First-principles data

Compound & Space group & Method & Result & experiment \\
\hline
monoclinic La$_{2}$Be$_{2}$O$_{5}$ & C2/c, No. 15 & Boltzmann equation in the hybrid HSE06 & κ$_{C}$/(κ$_{P}$ + κ$_{C}$) at room temperature (phonon BTE, HSE06) 28.01 %; κ$_{L}$,max/κ$_{L}$,min at room temperature (HSE06, BTE) 1.12; κ$_{L}$ along the lowest-κ$_{L}$ direction (HSE06, 300 K) 2.13 W/m·K; average phonon broadening relative to mode frequency at room temperature from the BTE with the HSE06 hybrid functional 4.68 %; HSE06-BTE ⟨κ$_{l}$⟩ at room temperature 2.27 W/m·K & thermal conductivity = 5 W/(m K) (laser rod material) \\
rhombohedral CuGeAsTe & R3m, No. 160 & Boltzmann equation in the hybrid HSE06 & κ$_{C}$/(κ$_{P}$ + κ$_{C}$) at room temperature (phonon BTE, HSE06) 0.41 %; mean relative phonon linewidth at room temperature (HSE06) 0.9 % & - \\
tetragonal SrCuF$_{4}$ & I4/mcm, No. 140 & Boltzmann equation in the hybrid HSE06 & κ$_{C}$/(κ$_{P}$ + κ$_{C}$) at room temperature (phonon BTE, HSE06) 9.58 %; mean relative phonon linewidth at room temperature (HSE06) 3.7 % & - \\
monoclinic Rb$_{2}$Mn$_{3}$O$_{4}$ & C2/c, No. 15 & Boltzmann equation in the hybrid HSE06 & κ$_{C}$/(κ$_{P}$ + κ$_{C}$) at room temperature (phonon BTE, HSE06) 17.56 %; mean relative phonon linewidth at room temperature (HSE06) 3.1 % & - \\